DFT results

At the r²SCAN level, monoclinic NaLaGeS4 (P21/m, No. 11) shows a unit cell volume (Z = 2) of 344.1 Å³ and a volume per atom of 24.58 Å³.
At the HISS level, orthorhombic Fe6Al3VSi2 (Cmmm, No. 65) shows a cell volume V (24 atoms) of 255.0 Å³.
At the r2SCAN+rVV10 level, monoclinic Y6AuTe3S2 (C2/m, No. 12) shows a unit cell volume of 619.9 Å³ and a number of atoms in the cell of 24.
At the MACE-MPA-0 (machine-learned potential) level, monoclinic SrZrFe4Ge4 (C2/m, No. 12) (remark: doubtful: it relaxed to a cell whose proportions differ from the given one's by over 8%) shows a unit cell volume of 328.3 Å³ and a number of atoms in the cell of 20.
At the r2SCAN+rVV10 level, Tl4SiS4 (I-4) shows a unit cell volume of 482.4 Å³, a number of atoms in the cell of 18 and a volume per atom of 26.80 Å³.
According to HSE, monoclinic La5Si2O12 (C2/m, No. 12) has a cell volume V of 541.7 Å³, a number of atoms in the cell of 38 and a volume per atom of 14.25 Å³.
At the HISS+SOC level, Nb5Cu (P2/m) shows a unit-cell volume of 101.5 Å³ and a number of atoms in the cell of 6.
According to GGA-PBEsol, hexagonal Ti5Ge (P-62m, No. 189) has a unit cell volume of 96.20 Å³ and a number of formula units Z of 1.
At the GGA-PBE level, zuktamrurite (iron diphosphide) shows a unit cell volume of 76.63 Å³, a number of formula units Z of 2 and a volume per atom of 12.77 Å³.
According to r²SCAN, cubic RhCu7 (Fm-3m, No. 225) has a volume of the conventional unit cell (Z = 4) of 378.2 Å³ and a volume per atom of 11.82 Å³.
According to MACE-MPA-0 (machine-learned potential), orthorhombic CdSiO3 (cadmium metasilicate) (Ibam, No. 72) has a unit cell volume (Z = 8) of 580.0 Å³.
At the r2SCAN+rVV10 level, Ag2ZrCl6 (R-3) shows a volume of the unit cell (hexagonal axes) of 651.8 Å³ and a number of formula units Z of 3.
At the LDA level, trigonal Ti2Se (P-3m1, No. 164) shows a volume of the conventional unit cell of 50.00 Å³ and a number of formula units Z of 1.
At the Stillinger-Weber (force field) level, trigonal Cd2ZnSe3 (P3m1, No. 156) shows a conventional cell volume (Z = 1) of 155.4 Å³ and a volume per atom of 25.89 Å³.
At the HSEsol level, tetragonal ThOTe (thorium oxytelluride) (P4/nmm, No. 129) shows a volume of the conventional unit cell of 125.9 Å³ and a number of formula units Z of 2.
According to optPBE-vdW, tetragonal VW (P4/nmm, No. 129) has a unit cell volume (4 atoms) of 59.30 Å³.
At the r²SCAN level, rhombohedral Nb4Fe5Al3 (R-3m, No. 166) shows a unit cell volume (hexagonal axes, Z = 6) of 1027 Å³.
According to MACE-MPA-0 (machine-learned potential), tetragonal NdNiSb2 (P4/nmm, No. 129) has a unit cell volume of 191.3 Å³ and a number of formula units Z of 2.
At the r²SCAN level, trigonal Ag2BiGaO4 (P-3m1, No. 164) shows a conventional cell volume of 118.3 Å³ and a number of atoms in the cell of 8.
According to r²SCAN, orthorhombic SrZnGe2 (Cmcm, No. 63) has a unit cell volume of 353.4 Å³ and a number of formula units Z of 4.
According to r2SCAN+rVV10, LaPd4Bi4 (I4/m) has a volume of the conventional unit cell (18 atoms) of 448.0 Å³.
According to HSE, tetragonal ZnO (zinc(II) oxide) (I4/m, No. 87) has a cell volume V of 228.8 Å³, a number of atoms in the cell of 16 and a volume per atom of 14.30 Å³.
At the rVV10 level, monoclinic BaSr2Tl3S3Cl3 (Cm, No. 8) shows a cell volume V of 761.1 Å³, a number of atoms in the cell of 24 and a volume per atom of 31.71 Å³.
At the MS1 level, cubic Zr6CdAg (Pm-3, No. 200) shows a volume of the unit cell (Z = 1) of 172.8 Å³.